Computed values

Q: What does DFT-PBE give for Ba2MnSnO6 (P-3m1)?
A: The unit-cell volume (10 atoms) is 158.0 Å³ and the volume per atom is 15.80 Å³.

Task: estimate the DFT-r2SCAN result for Bi6Sb3AsSe4 (P1).
Answer: unit-cell volume 443.2 Å³, number of formula units Z 1 and volume per atom 31.66 Å³

Task: estimate the PET-OMat-S (machine-learned potential) result for Ti2TaNbSi2Ge2 (Pmm2).
Answer: unit-cell volume 128.0 Å³ and number of formula units Z 1

Q: What does DFT-PBE give for SiO2 (C2)?
A: The unit-cell volume (30 atoms) is 394.8 Å³.

Task: estimate the SevenNet-l3i5 (machine-learned potential) result for Hg3Sb2 (Pn-3m).
Answer: unit-cell volume 339.5 Å³ and number of atoms in the cell 10

Task: estimate the N12 result for Nb2CuAl3 (R-3m).
Answer: unit-cell volume (hexagonal axes, Z = 3) 264.4 Å³

Q: What does DFT-HSE06 give for WGeSi (Fdd2)?
A: The unit-cell volume (Z = 8) is 338.7 Å³.

Q: What does PBE+D3(BJ) give for WMoSe3Te (P3m1)?
A: The unit-cell volume is 125.0 Å³, the number of formula units Z is 1 and the volume per atom is 20.84 Å³.

Q: What does DFT-r2SCAN give for In3Ga2AlAs6 (P3m1)?
A: The unit-cell volume is 307.2 Å³ and the number of formula units Z is 1.

Q: What does DFT-PBEsol give for CaZn3O4 (I-42m)?
A: The unit-cell volume is 207.4 Å³ and the number of atoms in the cell is 16.

Task: estimate the DFT-r2SCAN result for SrPdGa (P63/mmc).
Answer: unit-cell volume (Z = 2) 147.3 Å³

Q: What does DFT-r2SCAN give for pašavaite (Pd3Pb2Te2)?
A: The unit-cell volume (14 atoms) is 342.9 Å³.

Task: estimate the DFT-r2SCAN result for AgSbP2S6 (R-3).
Answer: unit-cell volume (hexagonal axes, 60 atoms) 1429 Å³

Task: estimate the DFT-PBEsol result for LuUO4 (P4/mmm).
Answer: unit-cell volume 72.42 Å³, number of atoms in the cell 6 and volume per atom 12.07 Å³

Q: What does DFT-HSE06 give for IrIn2 (Fm-3m)?
A: The unit-cell volume is 255.9 Å³ and the number of atoms in the cell is 12.

Task: estimate the DFT-r2SCAN result for Pa(BH4)4 (I-42m).
Answer: unit-cell volume (42 atoms) 296.5 Å³ and volume per atom 7.060 Å³

Task: estimate the DFT-PBEsol result for MnSeO3 (Pnma) (remark: not the ground state).
Answer: unit-cell volume (Z = 4) 240.1 Å³ and volume per atom 12.01 Å³

Task: estimate the HSEsol result for Mn3Ga2Si (Cmmm) (remark: doubtful).
Answer: unit-cell volume (12 atoms) 173.0 Å³ and volume per atom 14.42 Å³

Q: What does DFT-r2SCAN give for Fe3Ge (Pmmn)?
A: The unit-cell volume is 98.64 Å³ and the number of formula units Z is 2.

Task: estimate the DFT-r2SCAN result for CaSiF6 (P63/m).
Answer: unit-cell volume 208.0 Å³ and number of atoms in the cell 16

Q: What does EAM (force field) give for Co4Pd8Ni3Pt (R3m)?
A: The unit-cell volume (hexagonal axes) is 636.9 Å³, the number of atoms in the cell is 48 and the volume per atom is 13.27 Å³.

Q: What does PET-MAD-S 1.6 (machine-learned potential) give for K2AgF4 (C2/m)?
A: The unit-cell volume is 235.0 Å³, the number of atoms in the cell is 14 and the volume per atom is 16.78 Å³.

Q: What does DFT-PBEsol give for LuMnC (P42/mmc)?
A: The unit-cell volume (Z = 2) is 86.22 Å³.

Task: estimate the DFT-PBEsol result for MoSi2-type Hf2Cu (I4/mmm).
Answer: unit-cell volume (Z = 2) 108.1 Å³